Computed values

When LaFeC (space group P4/nmm, tetragonal) is calculated with DFT (r2SCAN), the unit cell volume (6 atoms) is 103.0 Å³.
We ran DFT-PBEsol on FeIrNiAl (space group Pmmm, orthorhombic) and found that its unit cell volume is 49.63 Å³, its number of formula units Z is 1 and its volume per atom is 12.41 Å³.
We ran hybrid DFT (HSE06) on SrAu₂GeS₂Se₂ (space group P1, triclinic) and found that its unit cell volume is 448.9 Å³ and its number of atoms in the cell is 16.
When Sn4O7 (space group P21/c) is calculated with DFT (r2SCAN), the unit cell volume (Z = 4) is 595.3 Å³.
When Zr₄TiGa (space group P4/mmm, tetragonal) is calculated with PET-OMat-S (machine-learned potential), the unit cell volume is 125.4 Å³, the number of formula units Z is 1 and the volume per atom is 20.90 Å³.
We ran DFT-PBEsol on marcasite-type RuP₂ (space group Pnnm, orthorhombic) and found that its unit cell volume is 85.69 Å³, its number of atoms in the cell is 6 and its volume per atom is 14.28 Å³.
We ran DFT (LDA) on MnP (space group Pnma) and found that its unit cell volume (Z = 4) is 87.25 Å³.
When CuBC₄N₄ (space group P-43m, cubic) is calculated with PET-OMAD-S (machine-learned potential), the unit cell volume (10 atoms) is 154.9 Å³.
We ran DFT-PBEsol on Sc₆RuSe₂ (space group P-62m, hexagonal) and found that its unit cell volume (9 atoms) is 173.5 Å³.
When Zr2CoNiSi2 (space group R-3m) is calculated with DFT (r2SCAN), the unit cell volume (hexagonal axes) is 300.0 Å³ and the number of formula units Z is 3.
When LaSnH (space group Cmcm) is calculated with DFT (r2SCAN), the unit cell volume is 255.4 Å³ and the number of atoms in the cell is 12.
When rocksalt InN (space group Fm-3m, cubic) is calculated with PET-OMAD-S (machine-learned potential), the unit cell volume is 100.6 Å³, the number of formula units Z is 4 and the volume per atom is 12.58 Å³.
When Mg11Ga18S36 (space group P1) is calculated with DFT (r2SCAN), the unit cell volume (65 atoms) is 1520 Å³.
When SnSiGe₂ (space group P-4m2, tetragonal) is calculated with GFN1-xTB (tight binding), the unit cell volume is 101.0 Å³ and the number of formula units Z is 1.
We ran hybrid DFT (HSE06) on Ag₁₂AuSb₃ (space group Fmm2, orthorhombic) and found that its unit cell volume is 1221 Å³, its number of atoms in the cell is 64 and its volume per atom is 19.07 Å³.
When SrYbO₂ (space group R-3m, rhombohedral) is calculated with DFT (r2SCAN), the unit cell volume (hexagonal axes) is 182.8 Å³ and the number of atoms in the cell is 12.
We ran DFT-PBEsol on BeCd₂Te₃ (space group Cmc2₁, orthorhombic) and found that its unit cell volume (24 atoms) is 702.7 Å³.
We ran DFT-PBEsol on cubic BaSnO₃ (space group Pm-3m, cubic) and found that its unit cell volume is 70.05 Å³, its number of formula units Z is 1 and its volume per atom is 14.01 Å³.
We ran DFT (r2SCAN) on ZrNb3C4 (space group Cmmm) and found that its unit cell volume is 186.4 Å³, its number of atoms in the cell is 16 and its volume per atom is 11.65 Å³.
When Ca₂Ni₃CuSb₄ (space group P-4m2, tetragonal) is calculated with DFT (r2SCAN), the unit cell volume is 200.5 Å³ and the number of atoms in the cell is 10.
When YScZnAg (space group P4mm, tetragonal) is calculated with PET-MAD-S 1.6 (machine-learned potential), the unit cell volume (Z = 1) is 85.07 Å³.
When GdLuO₃ (space group Pnma, orthorhombic) is calculated with SevenNet-l3i5 (machine-learned potential), the unit cell volume is 278.0 Å³ and the number of atoms in the cell is 20.
When TiNb (space group I4₁/amd, tetragonal) is calculated with DFT-PBEsol, the unit cell volume (Z = 8) is 270.3 Å³.
We ran DFT (LDA) on V₂Ru (space group P-3m1, trigonal) and found that its unit cell volume (6 atoms) is 76.18 Å³.
When Pd₂Au₇ (space group P-31m, trigonal) is calculated with EAM (force field), the unit cell volume is 148.3 Å³ and the number of formula units Z is 1.
We ran DFT (r2SCAN) on La₂Ga₂In₂O (space group I4/mmm, tetragonal) and found that its unit cell volume is 348.0 Å³, its number of atoms in the cell is 14 and its volume per atom is 24.86 Å³.
We ran LAK on Heusler TiNi₂Al and found that its unit cell volume (Z = 4) is 207.4 Å³.
When In₄NSb₃ (space group Pmm2, orthorhombic) is calculated with hybrid DFT (HSE06), the unit cell volume is 231.3 Å³, the number of formula units Z is 1 and the volume per atom is 28.91 Å³.
We ran MACE-MPA-0 (machine-learned potential) on antiperovskite Fe₃ZnC and found that its unit cell volume (Z = 1) is 54.24 Å³ and its volume per atom is 10.85 Å³.
When HfZrTi2N4 (space group R3m) is calculated with MACE-MPA-0 (machine-learned potential), the unit cell volume (hexagonal axes) is 258.9 Å³ and the number of formula units Z is 3.
When Ti₈NiPd₃ (space group P4/mmm, tetragonal) is calculated with DFT (r2SCAN), the unit cell volume is 186.8 Å³, the number of atoms in the cell is 12 and the volume per atom is 15.57 Å³.
We ran vdW-DF3-opt1 on WOCl₄ (space group I4, tetragonal) and found that its unit cell volume (12 atoms) is 269.6 Å³ and its volume per atom is 22.46 Å³.